Computed values

At the r2SCAN+rVV10 with HSE06 band edges level, Sc on Hf's site in 1T-HfSe2 (P-3m1) shows an acceptor level (1−/0) above Ev of 0.01 eV and an acceptor level (1−/0) below Ec of 1.14 eV. According to r2SCAN shifted to the HSE06 gap, TmPaGe2O8 (No. 119) has a zero-frequency electronic refractive index of 1.92, an electronic contribution to the dielectric constant of 3.70, a n(589 nm) of 1.96, a birefringence Δn at long wavelengths of 0.079, a birefringence Δn at 589 nm of 0.085 and an Abbe number Vd of 35. At the DFT-r2SCAN level, ScAgIn (P-6m2) shows an E_form of -0.39 eV/atom. According to r2SCAN with HSE06 band edges, a magnesium-for-lithium substitution in LiZn(CO3)(OH) (No. 31) (remark: further charges may be stable) has a number of unpaired electrons in the +1 charge state of 0.00 and a number of unpaired electrons in the 0 charge state of 1. At the DFT-r2SCAN level, AgSb(PO4)2 (No. 147) shows a mean atomic volume of 12.6 Å³ per atom. At the DFT-r2SCAN level, Y2InGe2 (No. 65) shows a g(EF) of 0.36 per eV per atom. At the DFT-r2SCAN level, Sr2NiIr3As4 (No. 115) shows a Vzz(Sr) of -1.15 ×10²¹ V/m², an EFG asymmetry parameter η at the Sr site of 0.00, a Sr quadrupolar coupling constant CQ (absolute value) of 8.46 MHz, a frequency of the uppermost Sr NQR line of 1.41 MHz, a Vzz(Ni) of 1.12 ×10²¹ V/m² and an EFG asymmetry parameter η at the Ni site of 0.00. At the r2SCAN+rVV10 level, Sr3Sn2O7 (100) deposited on tetragonal ZrO2 (001) shows a work of separation of 1.01 J/m², a shortest nearest-neighbour distance across the interface of 2.05 angstrom and a dipole-induced potential shift at the interface of -2.88 eV. At the DFT-r2SCAN level, La2Rh4Ge3Si (P-4m2) shows a g(EF) of 0.61 per eV per atom. At the DFT-r2SCAN level, Au2InBi (No. 6) shows a hyperbolic bandwidth of 0.00 eV and an absorptive part ε2 of the interband dielectric function averaged from 800 to 2500 nm of 63. According to DFT-HSE06, CuNi5S8 (No. 216) has a calculated single-spin-channel band gap of 1.60 eV. According to DFT-HSE06, the (10-10) facet of ScPd4Ga2Al (No. 166) (film thickness 5.1 Å) has a workfunction of 4.21 eV. At the DFT-r2SCAN level, La8Ga2Sn (No. 12) shows a number of electrons in occupied 5d states per La atom of 2.3, a centre of gravity of the occupied La 5d states with respect to the Fermi energy of -1.23 eV, a number of electrons in occupied 4f states per La atom of 0.1, a centre of gravity of the occupied La 4f states with respect to the Fermi energy of -0.83 eV, a number of electrons in occupied 4s states per Ga atom of 1.2 and a centre of gravity of the occupied Ga 4s states with respect to the Fermi energy of -5.86 eV. According to DFT-r2SCAN, CaLuO(BO3) (No. 62) (600 K) has a lattice contribution to the thermal conductivity of 1.7 W/m-K, a kL (no isotope scattering) of 1.7 W/m-K, a phonon thermal conductivity κph in grains of size 100 nm of 1.4 W/m-K, a lattice thermal diffusivity αL of 0.56 mm²/s, a heat capacity at constant volume (Cv) of 2.96 MJ/(m³ K) and a Cv-weighted anharmonic phonon linewidth as % of frequency of 7.2. According to DFT-r2SCAN, Cu3Al (No. 71) has a rigidity modulus of 42.5 GPa, an E-modulus of 117 GPa, a Poisson's ratio σ of 0.37, a crystallographic density Dx of 7.50 g/cc, a bulk modulus of elasticity of 151 GPa and a universal anisotropy index A^U of 11. As measured, Cu3Al (bcc, Im-3m) has a Young's modulus of 81.4 GPa (polycrystal, 873 K). According to DFT-r2SCAN, NbRu2Cu (No. 123) has a Ru quadrupolar coupling constant CQ (absolute value) of 52.5 MHz, a frequency of the uppermost Ru NQR line of 14.2 MHz, a Vzz(Cu) of -1.08 ×10²¹ V/m², an EFG asymmetry parameter η at the Cu site of 0.00, a Cu quadrupolar coupling constant CQ (absolute value) of 5.75 MHz and a frequency of the uppermost Cu NQR line of 2.87 MHz.